LaCsNF (#160) was studied in PBE, where its volume of the unit cell (hexagonal axes, 12 atoms) equals 276.8 Å³.

In2Ag2GeSe6 (#9) was studied in PBE, where its volume of the conventional unit cell equals 1224 Å³, its number of atoms in the cell equals 44 and its volume per atom equals 27.82 Å³.

Within r²SCAN, Cu3Mg3P4 (#215) is found to have a volume of the unit cell of 176.7 Å³, a number of atoms in the cell of 10 and a volume per atom of 17.67 Å³.

Within r²SCAN, Cu3Ni2Ca (#65) is found to have a unit cell volume (12 atoms) of 168.2 Å³.

Within r²SCAN, Zn4Hg2SSe5 (#8) is found to have a cell volume V (Z = 2) of 582.9 Å³.

Pt2TaSSe5 (#8) was studied in rVV10, where its volume of the conventional unit cell (Z = 2) equals 408.1 Å³.

Within r²SCAN, CeLi2N2 (#164) is found to have a cell volume of 60.20 Å³, a number of atoms in the cell of 5 and a volume per atom of 12.04 Å³.

InCsCl3 (#148) was studied in r²SCAN, where its unit cell volume (hexagonal axes) equals 1001 Å³ and its number of formula units Z equals 6.

Pt3NiGeSi3 (#6) was studied in PET-OMat-S (machine-learned potential), where its unit-cell volume equals 119.4 Å³, its number of formula units Z equals 1 and its volume per atom equals 14.92 Å³.

Zn2Fe4Rb2O7 (#136) was studied in PBE+U, where its unit cell volume (Z = 2) equals 435.3 Å³.

CuHfGe (#187) was studied in r2SCAN+rVV10+SOC, where its volume of the conventional unit cell (3 atoms) equals 46.92 Å³ and its volume per atom equals 15.64 Å³.

Ni2ZrTe3 (P21/m) was studied in r2SCAN+rVV10, where its cell volume equals 287.4 Å³, its number of formula units Z equals 2 and its volume per atom equals 23.95 Å³.

Within r²SCAN, TaRe (Pm-3m) is found to have a cell volume V of 32.36 Å³ and a number of formula units Z of 1.

Within r²SCAN, MoSrN2 (#33) is found to have a unit cell volume of 271.5 Å³ and a number of formula units Z of 4.

Ga2InN3 (#36) was studied in r2SCAN+rVV10, where its volume of the conventional unit cell equals 300.5 Å³ and its number of atoms in the cell equals 24.

ThB2C2 (#140) was studied in r²SCAN, where its volume of the conventional unit cell (Z = 4) equals 223.0 Å³.

Within SOGGA, Ga2Zr (#191) is found to have a conventional cell volume of 51.39 Å³ and a number of formula units Z of 1.

Within HSE06, LiHfRhGe (F-43m) is found to have a cell volume V of 234.4 Å³, a number of atoms in the cell of 16 and a volume per atom of 14.65 Å³.

Ti8Ge16O47Se (P1) was studied in HSE06, where its unit-cell volume equals 936.7 Å³ and its number of atoms in the cell equals 72.

Y2Sc3O7 (C2/m) was studied in r²SCAN, where its unit cell volume equals 284.2 Å³ and its number of atoms in the cell equals 24.

GaBN2 (Aem2) was studied in rev-vdW-DF2, where its conventional cell volume (16 atoms) equals 174.3 Å³.

Al2CuTi3N (#227) was studied in r²SCAN, where its cell volume equals 1484 Å³, its number of atoms in the cell equals 112 and its volume per atom equals 13.25 Å³.

SnInCdMgSr (#5) was studied in rMS-RPBEl, where its unit cell volume (10 atoms) equals 282.3 Å³.

RhYbGe (#62) was studied in r²SCAN, where its volume of the conventional unit cell (Z = 4) equals 220.8 Å³.